Crystal & Symmetry & System & Functional & Result \\
\hline
CaY₂HfO₆ & R3 & - & r²SCAN & bulk elastic modulus 142 GPa \\
Ca₂Zn₂In₃ & Cmcm & - & r²SCAN & spectral width of the hyperbolic regime 0.00 eV; mean interband ε″ (800–2500 nm) 34 \\
Tl₂Hg₅Te₈ & I-4m2 & - & r2SCAN+rVV10 & net magnetization 0.00 μ_B/atom \\
Li₂Si₂O₅ & Aem2 & - & r²SCAN & net magnetization 0.00 μ_B/atom \\
LuYO2(O2) & Cm & electrons & HSE06 + SOC & (S²σ/τ)_max at T = 300 K 32 ×10¹⁰ W/(m K² s) \\
SiO2 & Cc & - & r²SCAN & vibrational free energy F_vib at T = 50 K 105 meV atom⁻¹; vibrational free energy F_vib at T = 100 K 103 meV atom⁻¹; vibrational free energy F_vib at T = 200 K 96 meV atom⁻¹; vibrational free energy F_vib at T = 298 K 84 meV atom⁻¹; vibrational free energy F_vib at T = 600 K 17 meV atom⁻¹; vibrational free energy F_vib at T = 1000 K -121 meV atom⁻¹ \\
InCrTeO₆ & P-31c & - & r2SCAN+U & 298 K rms displacement ⟨u_c²⟩^(1/2) of oxygen atoms 0.075 Å; square root of the mean-square displacement (MSD) of O along an axis normal to c at 298 K 0.069 Å \\
Rb₂Na₄P₆O₁₈·6H₂O & P-1 & - & r²SCAN & me* at 14° from the (010) plane normal 0.51 m0; effective electron mass at 12° to the [10−1] direction 0.52 m0; effective electron mass at 26° to the [101] direction 0.56 m0 \\